Computed values

Calculations on LaNi$_5$Ge$_3$ (Cmcm) with r2SCAN yield an average Bader volume of La of 21.5 Å3, an average Bader volume of Ni of 12.9 Å3 and an average Bader volume of Ge of 15.9 Å3.
Calculations on Li2BiNpTe4 (P2/m) with r2SCAN+rVV10 yield an average Bader volume of Li of 4.3 Å3, an average Bader volume of Bi of 26.0 Å3, an average Bader volume of Np of 23.6 Å3 and an average Bader volume of Te of 44.7 Å3.